La2NiTiO6 in P21/c, neutral Ni vacancy, Ni-rich by r2SCAN+U → change in total magnetic moment 0.0 μB
K4PdP2S8 in P-1, neutral Pd vacancy (V_Pd), at the Pd-rich extreme by r2SCAN+rVV10 → change in total magnetic moment 0.0 μB
Cr2SiO4 in Fddd, neutral Cr vacancy (V_Cr), at the Cr-rich extreme by r2SCAN+U → change in total magnetic moment 2 μB
Ca2BiScO6 in P2_1/c, neutral Ca vacancy (V_Ca), at the Ca-rich extreme by r²SCAN → change in total magnetic moment 0.0 μB
Ba2MnO3 in C2/c, neutral Ba vacancy (V_Ba), 8f site at (0.23, 0.21, 0.35), Ba-rich conditions by r2SCAN+U → change in total magnetic moment 0.0 μB
cubic BaSnO3, neutral Sn vacancy (V_Sn), at the Sn-rich extreme by r²SCAN → change in total magnetic moment 0.0 μB
In2Ti2O7 in C2/m, neutral Ti vacancy (V_Ti), at the Ti-rich extreme by r²SCAN → change in total magnetic moment 0.0 μB
InGa3O6 in P-1, neutral In vacancy, In-rich by r²SCAN → change in total magnetic moment 3 μB
Ni2In3 in P-3m1, neutral In vacancy (V_In), 2d position, fractional coordinates 1/3, 2/3, 0.65, indium-rich environment by r²SCAN (remark: ends as Ni on In's site beside a vacancy of Ni) → change in total magnetic moment 0.0 μB
spinel ZnCr2Se4, neutral Cr vacancy (V_Cr), at the Cr-rich extreme by r²SCAN → change in total magnetic moment -6 μB
kesterite-type Ag2ZnGeS4, neutral Ge vacancy (V_Ge), at the Ge-rich extreme by r²SCAN → change in total magnetic moment 0.0 μB
TaVO4 in P2/c, neutral vanadium vacancy (Vac_V), at the V-rich extreme by r2SCAN+U → change in total magnetic moment 1 μB
MgSO4 in Cmcm, neutral S vacancy, S-rich by r²SCAN → change in total magnetic moment 0.0 μB
MnV2TeO7 in P-1, neutral O vacancy (Vac_O), Wyckoff 2i, x = 0.29, y = 0.73, z = 0.94, oxygen-rich growth by r2SCAN+U → change in total magnetic moment 0.0 μB